Calculations on MnLaAsO₆ in P312 with GGA-PBEsol yield a unit-cell volume (Z = 1) of 109.1 Å³. With r2SCAN+rVV10, we obtain for MoAl₂Se₄ in C2/c a unit-cell volume (56 atoms) of 1399 Å³. With GGA-PBEsol, we obtain for PtNiTe₁₀ in C2/m a unit-cell volume of 661.9 Å³, a number of atoms in the cell of 24 and a volume per atom of 27.58 Å³. With TM, we obtain for CrLaH₆ in R-3m a unit-cell volume (hexagonal axes) of 219.6 Å³ and a number of atoms in the cell of 24. Calculations on Zr₂CeO₆ in Pca2₁ with GGA-PBEsol yield a unit-cell volume of 429.1 Å³ and a number of formula units Z of 4. With r²SCAN, we obtain for BeO in P63mc a unit-cell volume of 54.72 Å³, a number of formula units Z of 4 and a volume per atom of 6.840 Å³. With r²SCAN, we obtain for NiPdCoSi₆ in Imm2 a unit-cell volume of 245.5 Å³, a number of atoms in the cell of 18 and a volume per atom of 13.64 Å³. Calculations on Bi2ThO3S2 in P4/nmm with r2SCAN+rVV10 yield a unit-cell volume (16 atoms) of 305.0 Å³. Calculations on MgCr3VTe8 in R3m with PET-OMat-S (machine-learned potential) yield a unit-cell volume (hexagonal axes) of 1071 Å³ and a number of formula units Z of 3. Calculations on V₈Ni₂O₁₅ in C2/c with r2SCAN+U yield a unit-cell volume (Z = 4) of 995.0 Å³. Calculations on K3WO5 in P4/nmm with r2SCAN+U yield a unit-cell volume (18 atoms) of 367.2 Å³. With r2SCAN+rVV10, we obtain for RbVP2S7 in C2 a unit-cell volume (22 atoms) of 523.8 Å³ and a volume per atom of 23.81 Å³.